ZnCo2Ti3 (Fd-3m)
functional: a learned potential, quasi-harmonic to first order, at constant pressure, without any electrons' part, on a structure that the potential relaxed and DFT didn't
heat capacity at constant pressure at 300 K by a learned potential: 140.4 J/(mol K)